First-principles data

Compound & Space group & Case & Functional & Result \\
\hline
MgAgAs-type ScAuSn & - & calculated at 600 K & r²SCAN & ω at 50% κ$_{ph}$ accumulation 43 cm^-1; ω at 90% κ$_{ph}$ accumulation 90 cm^-1 \\
BaGa2GeSe6 & P1 & at 600 K & r²SCAN+rVV10 & ω at 50% κ$_{ph}$ accumulation 28 cm^-1; ω at 90% κ$_{ph}$ accumulation 110 cm^-1 \\
monoclinic Bi$_{2}$TeO$_{6}$ & P2$_{1}$/c & calculated at 300 K & r²SCAN & ω at 50% κ$_{ph}$ accumulation 36 cm^-1; ω at 90% κ$_{ph}$ accumulation 150 cm^-1 \\
monoclinic Ba$_{3}$Co$_{2}$RuO$_{9}$ & Cm & calculated at 600 K & r²SCAN+U & ω at 50% κ$_{ph}$ accumulation 57 cm^-1; ω at 90% κ$_{ph}$ accumulation 246 cm^-1 \\
monoclinic BaAl$_{2}$SnS$_{6}$ & C2/c & calculated at 300 K & r²SCAN+rVV10 & ω at 50% κ$_{ph}$ accumulation 36 cm^-1; ω at 90% κ$_{ph}$ accumulation 123 cm^-1 \\
monoclinic V$_{3}$OF$_{5}$ & C2/m & calculated at 600 K & r²SCAN+U & ω at 50% κ$_{ph}$ accumulation 88 cm^-1; ω at 90% κ$_{ph}$ accumulation 218 cm^-1 \\
triclinic Mg$_{2}$MnAsO$_{6}$ & P1 & calculated at 600 K & r²SCAN+U & ω at 50% κ$_{ph}$ accumulation 103 cm^-1; ω at 90% κ$_{ph}$ accumulation 244 cm^-1 \\
rhombohedral Ag2TiI6O18 & #148 & at 300 K & r²SCAN & ω at 50% κ$_{ph}$ accumulation 32 cm^-1; ω at 90% κ$_{ph}$ accumulation 326 cm^-1 \\
triclinic ordered In$_{0.5}$Ga$_{1.5}$O$_{3}$ & P$\bar{1}$ & calculated at 600 K & r²SCAN & ω at 50% κ$_{ph}$ accumulation 64 cm^-1; ω at 90% κ$_{ph}$ accumulation 196 cm^-1 \\
cubic HfB$_{12}$ & Fm$\bar{3}$m & calculated at 600 K & r²SCAN & ω at 50% κ$_{ph}$ accumulation 438 cm^-1; ω at 90% κ$_{ph}$ accumulation 695 cm^-1 \\
CoF2 & Pa-3 & at 600 K & r²SCAN+U & ω at 50% κ$_{ph}$ accumulation 79 cm^-1; ω at 90% κ$_{ph}$ accumulation 219 cm^-1 \\
BaMnB2O5 & P21/c & at 300 K & r²SCAN+U & ω at 50% κ$_{ph}$ accumulation 44 cm^-1; ω at 90% κ$_{ph}$ accumulation 115 cm^-1 \\
tetragonal Mg$_{2}$SnO$_{4}$ & P4$_{1}$22 & calculated at 600 K & r²SCAN & ω at 50% κ$_{ph}$ accumulation 65 cm^-1; ω at 90% κ$_{ph}$ accumulation 120 cm^-1 \\
rhombohedral Cs$_{4}$CaNi$_{3}$F$_{12}$ & R$\bar{3}$m & calculated at 300 K & r²SCAN+U & ω at 50% κ$_{ph}$ accumulation 38 cm^-1; ω at 90% κ$_{ph}$ accumulation 229 cm^-1 \\
monoclinic Mg$_{3}$Hf$_{2}$ZrN$_{6}$ & C2/m & calculated at 300 K & r²SCAN & ω at 50% κ$_{ph}$ accumulation 73 cm^-1; ω at 90% κ$_{ph}$ accumulation 260 cm^-1 \\
rhombohedral Sc$_{2}$Te$_{3}$ & R$\bar{3}$ & calculated at 300 K & r²SCAN+rVV10 & ω at 50% κ$_{ph}$ accumulation 39 cm^-1; ω at 90% κ$_{ph}$ accumulation 80 cm^-1 \\
hexagonal LiBaAs & P$\bar{6}$m2 & calculated at 600 K & r²SCAN+rVV10 & ω at 50% κ$_{ph}$ accumulation 58 cm^-1; ω at 90% κ$_{ph}$ accumulation 108 cm^-1 \\
monoclinic Mn$_{6}$OF$_{11}$ & C2 & calculated at 300 K & r²SCAN+U & ω at 50% κ$_{ph}$ accumulation 65 cm^-1; ω at 90% κ$_{ph}$ accumulation 168 cm^-1 \\
BiNiO3 & R3 & at 600 K & r²SCAN+U & ω at 50% κ$_{ph}$ accumulation 46 cm^-1; ω at 90% κ$_{ph}$ accumulation 95 cm^-1 \\
cubic NaDyPd$_{6}$O$_{8}$ & Pm$\bar{3}$ & calculated at 300 K & r²SCAN & ω at 50% κ$_{ph}$ accumulation 63 cm^-1; ω at 90% κ$_{ph}$ accumulation 170 cm^-1 \\
orthorhombic ordered BaSe$_{0.5}$S$_{0.5}$ & Pmmn & calculated at 600 K & r²SCAN+rVV10 & ω at 50% κ$_{ph}$ accumulation 42 cm^-1; ω at 90% κ$_{ph}$ accumulation 87 cm^-1 \\
orthorhombic SrGeS$_{2}$ & Pmc2$_{1}$ & calculated at 600 K & r²SCAN & ω at 50% κ$_{ph}$ accumulation 52 cm^-1; ω at 90% κ$_{ph}$ accumulation 147 cm^-1 \\
tetragonal Hf$_{3}$Ge & P4$_{2}$/n & calculated at 300 K & r²SCAN & ω at 50% κ$_{ph}$ accumulation 37 cm^-1; ω at 90% κ$_{ph}$ accumulation 92 cm^-1 \\
CaZnSi2N4 & I-4 & at 300 K & r²SCAN & ω at 50% κ$_{ph}$ accumulation 75 cm^-1; ω at 90% κ$_{ph}$ accumulation 304 cm^-1 \\
monoclinic WO$_{3}$ & P2$_{1}$/c & calculated at 300 K & r²SCAN & ω at 50% κ$_{ph}$ accumulation 85 cm^-1; ω at 90% κ$_{ph}$ accumulation 277 cm^-1 \\
orthorhombic BaCaPb & Pnma & calculated at 300 K & r²SCAN & ω at 50% κ$_{ph}$ accumulation 36 cm^-1; ω at 90% κ$_{ph}$ accumulation 56 cm^-1 \\
rhombohedral HfTa(PO$_{4}$)$_{3}$ & R3c & calculated at 300 K & r²SCAN & ω at 90% κ$_{ph}$ accumulation 220 cm^-1 \\
orthorhombic Ni$_{3}$Cr$_{2}$O$_{8}$ & C222$_{1}$ & calculated at 300 K & r²SCAN+U & ω at 50% κ$_{ph}$ accumulation 71 cm^-1; ω at 90% κ$_{ph}$ accumulation 132 cm^-1 \\
triclinic MgFeF$_{6}$ & P$\bar{1}$ & calculated at 300 K & r²SCAN+U & ω at 50% κ$_{ph}$ accumulation 72 cm^-1; ω at 90% κ$_{ph}$ accumulation 291 cm^-1 \\
orthorhombic NbPt$_{2}$ & Immm & calculated at 300 K & r²SCAN & ω at 50% κ$_{ph}$ accumulation 83 cm^-1; ω at 90% κ$_{ph}$ accumulation 179 cm^-1 \\
monoclinic Na$_{3}$BO$_{3}$ & P2$_{1}$/c & calculated at 300 K & r²SCAN & ω at 50% κ$_{ph}$ accumulation 62 cm^-1; ω at 90% κ$_{ph}$ accumulation 210 cm^-1 \\
rhombohedral WTeO$_{6}$ & R$\bar{3}$ & calculated at 600 K & r²SCAN & ω at 50% κ$_{ph}$ accumulation 95 cm^-1; ω at 90% κ$_{ph}$ accumulation 167 cm^-1 \\